{"formula": "CuBO2", "sg": "R-3m, rhombohedral", "xc": "r2SCAN", "unit cell volume (hexagonal axes, 12 atoms) [Å³]": 90.12}